DFT results

PBEsol+D3(BJ) run on I3F [No. 36] finished: unit cell volume (16 atoms) = 516.7 Å³, volume per atom = 32.29 Å³
r2SCAN run on V6PtAl [No. 200] finished: unit cell volume = 109.3 Å³, number of formula units Z = 1
revTPSS run on Pb3SeTe2 [P-3m1] finished: unit cell volume = 194.0 Å³, number of atoms in the cell = 6
r2SCAN run on Ca3LaFe4Si4 [P4mm] finished: unit cell volume = 235.7 Å³, number of atoms in the cell = 12
HSE06 run on MnRhPtAl [F-43m] finished: unit cell volume = 226.7 Å³, number of formula units Z = 4
r2SCAN+U+rVV10 run on Be2MnBr6 [No. 72] finished: unit cell volume (Z = 4) = 999.0 Å³
PBE+U run on CdI2-type MnI2 finished: unit cell volume (Z = 1) = 120.8 Å³, volume per atom = 40.25 Å³
HSE06 run on AgAlSiS4 [I-4] finished: unit cell volume = 312.9 Å³, number of atoms in the cell = 14, volume per atom = 22.35 Å³
r2SCAN+D3(BJ) run on CaAuSb [No. 216] finished: unit cell volume = 305.1 Å³, number of formula units Z = 4, volume per atom = 25.42 Å³
LDA run on diamond cubic Si [Fd-3m] finished: unit cell volume = 159.9 Å³, number of atoms in the cell = 8, volume per atom = 19.98 Å³
PBE run on Sn2OF5 [No. 12] finished: unit cell volume = 489.7 Å³, number of formula units Z = 4, volume per atom = 15.30 Å³
HSE06 run on CdGa4Bi4S [No. 160] finished: unit cell volume (hexagonal axes, Z = 3) = 923.8 Å³, volume per atom = 30.79 Å³
r2SCAN run on Ni4BiSb3 [No. 187] finished: unit cell volume = 141.3 Å³, number of formula units Z = 1
EAM (force field) run on TiTaAg2 [No. 123] (remark: doubtful: it relaxed to a cell whose proportions differ from the given one's by over 8%) finished: unit cell volume (4 atoms) = 70.45 Å³
PBEsol run on K2WOF4 [No. 63] finished: unit cell volume = 536.3 Å³, number of atoms in the cell = 32, volume per atom = 16.76 Å³
LDA run on Ba6HfO8 [No. 225] finished: unit cell volume = 1189 Å³, number of atoms in the cell = 60
PBEsol run on CuSnP2 [No. 122] finished: unit cell volume = 331.5 Å³, number of atoms in the cell = 16
PBEsol run on Ag6InSb [No. 187] finished: unit cell volume = 145.8 Å³, number of formula units Z = 1
LDA run on SrCaMgAsP [No. 36] finished: unit cell volume (Z = 4) = 481.3 Å³, volume per atom = 24.07 Å³
r2SCAN run on Ag5Cu3 [Amm2] finished: unit cell volume = 242.6 Å³, number of formula units Z = 2
BEEF-vdW run on Pu4Bi3Sb [Pm-3m] finished: unit cell volume (Z = 1) = 270.5 Å³
SevenNet-0 (machine-learned potential) run on CdSnSe2 [P4/mmm] finished: unit cell volume (4 atoms) = 102.5 Å³
revPBE+D3 run on farringtonite Mg3(PO4)2 [No. 14] finished: unit cell volume (Z = 2) = 317.7 Å³, volume per atom = 12.22 Å³
SevenNet-0 (machine-learned potential) run on RuCoCu4Al6 [No. 10] finished: unit cell volume = 165.5 Å³, number of formula units Z = 1